Calculated properties

Formula  Space group  System  Theory  Result
Rb<sub>2</sub>GaTe<sub>3</sub>O<sub>12</sub>  R-3m  -  r2SCAN  energy above the ground-state hull 11 meV atom⁻¹; cohesive energy E<sub>c</sub> 3.86 eV per atom; electronic DOS g(E<sub>F</sub>) 0.33 per eV per atom; γ<sub>band</sub> 13.9 mJ/(mol K²); density ρ 5.25 g/cm³; spin-orbit-corrected formation energy per atom -1.333 eV per atom
NiCu5  P-3m1  (10-10) surface, 4.3 Å film  PBEsol+DMFT  γ<sub>el</sub> 10.560 mJ/(mol K²)